{"formula": "NiCo4Pt", "sg": "P3m1", "xc": "LDA", "conventional cell volume [Å³]": 66.75, "number of atoms in the cell": 6}
{"formula": "Zn3GeS4", "sg": "Pmm2", "xc": "SevenNet-l3i5 (machine-learned potential)", "volume of the conventional unit cell (Z = 1) [Å³]": 176.9}
{"formula": "Ga2ZnAg", "sg": "C2/c", "xc": "r²SCAN", "conventional cell volume [Å³]": 270.1, "number of formula units Z": 4}
{"formula": "Al2Ni3AgHf2", "sg": "P-4m2", "xc": "HISS+SOC", "unit cell volume [Å³]": 117.9, "number of formula units Z": 1}
{"formula": "Zn2Cu9", "sg": "C2/m", "xc": "r²SCAN", "conventional cell volume [Å³]": 259.2, "number of atoms in the cell": 22}
{"formula": "SnB2TiO6", "sg": "R-3", "xc": "r2SCAN+rVV10", "unit cell volume (hexagonal axes) [Å³]": 329.9, "number of atoms in the cell": 30}
{"formula": "Ni3SrO4", "sg": "P4/mmm", "xc": "GGA-PBEsol", "remark": "doubtful", "cell volume V (Z = 1) [Å³]": 102.2}
{"formula": "LaPdGa2Si", "sg": "I4mm", "xc": "r2SCAN+rVV10+SOC", "unit cell volume [Å³]": 192.1, "number of formula units Z": 2}